Computed values

Task: estimate the r²SCAN+rVV10 result for Ba4H4ICl3 (P4mm).
Answer: ab-plane effective electron mass 0.45 m_0 and electron effective mass along [001] 3.7 m_0

Q: What does r²SCAN give for LaInPO (R-3m)?
A: The ab-plane effective electron mass is 1.2 m_0 and the electron effective mass along [001] is 5.9 m_0.

Task: estimate the r²SCAN+rVV10 result for K1 Pm1 Se2 (R-3m).
Answer: ab-plane effective electron mass 0.46 m_0 and electron effective mass along [001] 0.72 m_0

Task: estimate the r²SCAN+U+rVV10 result for Br8 K3 Tl3 V1 (R-3m).
Answer: ab-plane effective electron mass 2.5 m_0 and electron effective mass along [001] 3.1 m_0

Q: What does r²SCAN+rVV10 give for MgGa2Te4 (R-3m)?
A: The ab-plane effective electron mass is 0.10 m_0 and the electron effective mass along [001] is 0.17 m_0.

Task: estimate the r²SCAN+rVV10 result for TlRuO3 (R-3).
Answer: ab-plane effective electron mass 5.9 m_0 and electron effective mass along [001] 4.9 m_0

Task: estimate the r²SCAN+rVV10 result for Cs2 Rb1 Se4 U1 (P2/m).
Answer: effective electron mass in the b direction 2.8 m_0 and effective electron mass at 2° to the [101] direction 22 m_0

Q: What does r²SCAN+rVV10 give for Cs4 S4 Sn1 (P42/nmc)?
A: The ab-plane effective electron mass is 0.56 m_0 and the electron effective mass along [001] is 0.53 m_0.